According to r2SCAN+U, CoSnNb₂O₈ [C2/m] has a conventional cell volume (Z = 2) of 280.1 Å³.
According to r2SCAN+U, Ni₂HfSnO₆ [R3] has a conventional cell volume (hexagonal axes, 30 atoms) of 334.2 Å³ and a volume per atom of 11.14 Å³.
At the r2SCAN meta-GGA level, Mn₂CoAl₂B₂ [Cmmm] shows a conventional cell volume (14 atoms) of 141.8 Å³ and a volume per atom of 10.13 Å³.
At the DFT (PBEsol) level, Nb₃Mn₂Fe [P4/mmm] shows a conventional cell volume of 83.18 Å³, a number of atoms in the cell of 6 and a volume per atom of 13.86 Å³.
At the r2SCAN meta-GGA level, La₃RhZn₃Ge₂ [P6̄2m] shows a conventional cell volume (9 atoms) of 197.0 Å³.
At the DFT-LDA level, Ba₂PtHgN [P4/mmm] shows a conventional cell volume of 123.4 Å³ and a number of atoms in the cell of 5.
According to DFT (PBEsol), Li₂HF [C2/m] has a conventional cell volume (24 atoms) of 192.6 Å³.
According to r2SCAN meta-GGA, RhPt₇B₃ [Cm] has a conventional cell volume of 293.3 Å³ and a number of atoms in the cell of 22.
At the HSE06 hybrid DFT level, AlBAs₂ [I4̄2d] shows a conventional cell volume (Z = 4) of 285.1 Å³.
According to PBE+U, PrCrTeO₆ [P3̄1c] has a conventional cell volume (Z = 2) of 245.0 Å³.
At the EAM (force field) level, Fe₂Pt₃Ni₃ [P4mm] shows a conventional cell volume of 97.66 Å³, a number of formula units Z of 1 and a volume per atom of 12.21 Å³.
According to DFT (PBE), Na2MgIn3 [P4/mmm] has a conventional cell volume of 155.9 Å³ and a number of atoms in the cell of 6.
According to PET-MAD-S 1.6 (machine-learned potential), NaLi2F3 [I4/mmm] has a conventional cell volume of 125.7 Å³ and a number of atoms in the cell of 12.
At the MACE-MPA-0 (machine-learned potential) level, antiperovskite Ni₃InN shows a conventional cell volume of 58.48 Å³, a number of atoms in the cell of 5 and a volume per atom of 11.70 Å³.
According to PBE+U, SrFe2P4O14 [P-1] has a conventional cell volume of 268.4 Å³ and a number of formula units Z of 1.
At the HSE06 hybrid DFT level, Hf₄Zr₂CoBi₂ [Amm2] shows a conventional cell volume of 385.1 Å³ and a number of formula units Z of 2.
At the DFT (PBEsol) level, Ti₂SiO₆ [C2] shows a conventional cell volume (Z = 2) of 317.6 Å³.
According to r2SCAN meta-GGA, Ti₇V(CO₃)₁₆ [P1̄] has a conventional cell volume of 830.2 Å³ and a number of formula units Z of 1.
According to DFT-LDA, BaAlBr₆ [Fm3̄m] has a conventional cell volume (32 atoms) of 1346 Å³.
At the r2SCAN meta-GGA level, CaC5H2O4N2·H2O [P21/c] shows a conventional cell volume of 664.4 Å³, a number of atoms in the cell of 68 and a volume per atom of 9.770 Å³.
According to HSE06 hybrid DFT, Ca₃Ga₂P₄ [C2/c] has a conventional cell volume of 804.5 Å³ and a number of atoms in the cell of 36.
According to r2SCANh, Ca₄Bi₂O₉ [P3̄c1] has a conventional cell volume (Z = 2) of 429.6 Å³ and a volume per atom of 14.32 Å³.
At the MACE-MPA-0 (machine-learned potential) level, HfSiO₄ [P2₁/c] shows a conventional cell volume (Z = 2) of 120.6 Å³ and a volume per atom of 10.05 Å³.
At the r2SCANh level, Be₁₅SnTe₈S₈ [C2] shows a conventional cell volume (Z = 2) of 1211 Å³.
At the optB88-vdW level, MgPt₂Cd [I4/mmm] shows a conventional cell volume of 134.0 Å³, a number of formula units Z of 2 and a volume per atom of 16.75 Å³.
According to r2SCAN meta-GGA, Ca₂Cu₃AuSn₄ [P4̄m2] has a conventional cell volume (10 atoms) of 217.8 Å³.
At the SevenNet-l3i5 (machine-learned potential) level, Cd₃ZnTe₄ [R3m] shows a conventional cell volume (hexagonal axes) of 832.1 Å³ and a number of formula units Z of 3.
At the MACE-MPA-0 (machine-learned potential) level, CdIn₄As₄Te [R3m] shows a conventional cell volume (hexagonal axes, 30 atoms) of 930.8 Å³.
According to DFT (PBEsol), Os₂Sb₂TeS [P1̄] has a conventional cell volume of 243.5 Å³ and a number of formula units Z of 2.
According to HSE06 hybrid DFT, K₂CuIrH₆ [P3̄m1] has a conventional cell volume (Z = 1) of 142.1 Å³.
According to DFT (PBEsol), Ru₃Al₅ [P2/m] has a conventional cell volume (8 atoms) of 121.0 Å³.
According to r2SCAN+D3(BJ), Y₂OH₄ [R3̄m] has a conventional cell volume (hexagonal axes, 21 atoms) of 201.8 Å³.